- MgHg2S3 [Cmc21]: HSE06 lattice parameter a 12.37 Å, b-axis lattice constant 7.141 Å, c lattice constant 6.739 Å, density 5.823 g cm⁻³, mean distance to the closest neighbouring atom 2.488 Å, average bond length from S to its 4 closest atoms 2.526 Å
- La3NiSi3 [C2/m]: r2SCAN shortest Ni–Si bond length 2.37 Å, shortest Si–Si bond length 2.46 Å, shortest La–Si bond length 3.02 Å
- aluminum nitride [No. 160]: r2SCAN rms atomic displacement of aluminum per Cartesian direction at 0 K 0.041 Å, rms atomic displacement of nitrogen per Cartesian direction at 0 K 0.047 Å
- Sr2HgO2Cl2 [No. 12]: PBEsol lowest zone-center optical phonon frequency (negative if imaginary) 38.46 cm^-1, average high-frequency dielectric constant 3.616, long-wavelength index of refraction (isotropic average) 1.901
- Sr2CuFeO6 [Fm-3m]: r²SCAN+U magnetic moment per atom 0.00 μ_B/atom
- GeSb4Te6S [No. 164]: r²SCAN+rVV10 effective mass of electrons 0.22 m_0
- CuAl2PS2 [No. 119]: B1WC calculated min. direct gap 2.268 eV
- C18H16O5 [No. 2]: r²SCAN+rVV10 electron occupation of the 2p subshell per carbon atom 2.7, occupied C 2p band center relative to the valence band maximum -5.34 eV, electron occupation of the 1s subshell per hydrogen atom 0.7, occupied H 1s band center relative to the valence band maximum -5.79 eV, electron occupation of the 2p subshell per oxygen atom 4.2, occupied O 2p band center relative to the valence band maximum -4.64 eV